Simulation summary

ordered SiTe<sub>1.5</sub>S<sub>0.5</sub> (#8) by RPA@r2SCAN (remark: doubtful: the cell and its end members may not have kept one structure) -> alloy formation enthalpy from the Ibam parent compounds SiS<sub>2</sub> and SiTe<sub>2</sub> 28.49 meV/atom